DFT results

chalcopyrite MgSiAs2, temperature: 300, mass of: As, mass: 31.0 / Boltzmann equation in r2SCAN+rVV10, with As's mass set to 31 / average lattice thermal conductivity at room temperature (BTE, r2SCAN) with the atomic mass of one element changed 21.18 W/mK / phonon thermal conductivity κ_ph in the highest-κ direction at room temperature, from the Boltzmann equation with r2SCAN and a modified mass for one element 21.23 W/mK / minimum over directions of the lattice thermal conductivity κ_l at room temperature from r2SCAN Boltzmann transport with mass substitution on one element 21.09 W/mK / r2SCAN-BTE phonon thermal conductivity anisotropy factor (highest/lowest direction) at room temperature after changing the atomic mass of one element 1.01 / direction-averaged κ_L at room temperature without isotope scattering (r2SCAN phonon BTE, modified atomic mass for one element) 21.61 W/mK / mean fractional linewidth ⟨Γ/ω⟩ at room temperature from the phonon BTE (r2SCAN, one element assigned a different mass) 0.68 %
AlTaO4 (Pbcn), temperature: 300, mass of: Ta, mass: 27.0 / Boltzmann equation in r2SCAN, with Ta's mass set to 27 / average lattice thermal conductivity at room temperature (BTE, r2SCAN) with the atomic mass of one element changed 16.24 W/mK / phonon thermal conductivity κ_ph in the highest-κ direction at room temperature, from the Boltzmann equation with r2SCAN and a modified mass for one element 19.28 W/mK / minimum over directions of the lattice thermal conductivity κ_l at room temperature from r2SCAN Boltzmann transport with mass substitution on one element 12.77 W/mK / r2SCAN-BTE phonon thermal conductivity anisotropy factor (highest/lowest direction) at room temperature after changing the atomic mass of one element 1.51 / direction-averaged κ_L at room temperature without isotope scattering (r2SCAN phonon BTE, modified atomic mass for one element) 16.33 W/mK / mean fractional linewidth ⟨Γ/ω⟩ at room temperature from the phonon BTE (r2SCAN, one element assigned a different mass) 1.01 %
B6As (R-3m), temperature: 300, mass of: As, mass: 300.0 / Boltzmann equation in r2SCAN, with As's mass set to 300 / average lattice thermal conductivity at room temperature (BTE, r2SCAN) with the atomic mass of one element changed 101.77 W/mK / phonon thermal conductivity κ_ph in the highest-κ direction at room temperature, from the Boltzmann equation with r2SCAN and a modified mass for one element 106.71 W/mK / minimum over directions of the lattice thermal conductivity κ_l at room temperature from r2SCAN Boltzmann transport with mass substitution on one element 91.88 W/mK / r2SCAN-BTE phonon thermal conductivity anisotropy factor (highest/lowest direction) at room temperature after changing the atomic mass of one element 1.16 / direction-averaged κ_L at room temperature without isotope scattering (r2SCAN phonon BTE, modified atomic mass for one element) 111.98 W/mK / mean fractional linewidth ⟨Γ/ω⟩ at room temperature from the phonon BTE (r2SCAN, one element assigned a different mass) 0.23 %